Calculated properties

Formula & Space group & Theory & Result \\
\hline
V2NiPt3Si6 & Fmm2 & DFT (PBEsol) & unit cell volume (48 atoms) 735.6 Å³ \\
TiNb3CN3 & P3m1 & DFT (PBEsol) & unit cell volume 83.98 Å³; number of formula units Z 1 \\
SnPbNa$_2$Cl$_6$ & R3, no. 146 & N12-SX & cell volume V (hexagonal axes, Z = 3) 878.1 Å³ \\
La2Fe2O3S2 & I4/mmm & r2SCAN meta-GGA & conventional cell volume (Z = 2) 292.1 Å³; volume per atom 16.23 Å³ \\
Cu$_2$Nd$_4$O$_7$ & C2/m, no. 12 & r²SCAN+U+rVV10 & cell volume (26 atoms) 380.9 Å³; volume per atom 14.65 Å³ \\
C$_2$HN$_3$PbS & Pbca, no. 61 & r²SCAN+rVV10 & unit cell volume (64 atoms) 967.0 Å³ \\
PtRhCa$_2$Ge$_4$ & Amm2, no. 38 & r2SCAN meta-GGA & cell volume V 307.0 Å³; number of atoms in the cell 16; volume per atom 19.19 Å³ \\
WSrN$_2$ & P6$_3$/mmc, no. 194 & r2SCAN meta-GGA & cell volume 98.24 Å³; number of formula units Z 2 \\
niobium phosphide & I4$_1$md, no. 109 & DFT (PBE) & cell volume (Z = 4) 127.8 Å³ \\
BiK$_2$As & P2$_1$2$_1$2$_1$, no. 19 & r²SCAN+rVV10 & unit cell volume 563.8 Å³; number of formula units Z 4; volume per atom 35.24 Å³ \\
Al$_2$PdPt$_3$Y$_2$ & P3m1, no. 156 & DFT (PBEsol) & unit cell volume 146.0 Å³; number of formula units Z 1; volume per atom 18.25 Å³ \\
RuCrF$_8$ & P$\bar{1}$, no. 2 & r²SCAN+rVV10 & unit-cell volume 118.6 Å³; number of formula units Z 1 \\
Ga$_9$Co$_3$Sm$_2$ & Cmcm, no. 63 & r2SCAN meta-GGA & cell volume V 880.9 Å³; number of formula units Z 4 \\
NiPt$_2$CoGe$_4$ & Pm, no. 6 & DFT-LDA & unit-cell volume 114.7 Å³; number of atoms in the cell 8 \\
Ta3CSe3 & R-3 & r²SCAN+D3(BJ) & conventional cell volume (hexagonal axes, 42 atoms) 767.4 Å³; volume per atom 18.27 Å³ \\
LaC & I4/mmm, no. 139 & r2SCAN meta-GGA & unit cell volume 81.07 Å³; number of formula units Z 2 \\
MoW$_2$TaB$_4$ & Pmm2, no. 25 & r2SCAN meta-GGA & unit cell volume (8 atoms) 84.32 Å³ \\
wadeite-type potassium tetrasilicate & - & r2SCAN meta-GGA & cell volume V 360.9 Å³; number of formula units Z 2 \\
Ba$_2$Ge$_4$Te$_3$Se$_7$ & F$\bar{4}$3m, no. 216 & r²SCAN+rVV10 & unit cell volume 4006 Å³; number of formula units Z 8 \\
AuK$_2$Br$_4$ & P4/mmm, no. 123 & optB88-vdW & unit cell volume (7 atoms) 233.8 Å³ \\
calcite-type magnesium carbonate & - & MACE-MPA-0 (machine-learned potential) & cell volume (hexagonal axes) 289.9 Å³; number of atoms in the cell 30 \\
CrTiRb$_6$O$_7$ & Pc, no. 7 & PBE+U & unit-cell volume 655.2 Å³; number of atoms in the cell 30 \\
PtLa$_5$Te$_4$ & I4/mmm, no. 139 & r²SCAN+rVV10 & unit cell volume 652.0 Å³; number of formula units Z 2; volume per atom 32.60 Å³ \\
NiK$_3$SiO$_5$ & P1, no. 1 & r²SCAN+U & conventional cell volume 354.4 Å³; number of atoms in the cell 20 \\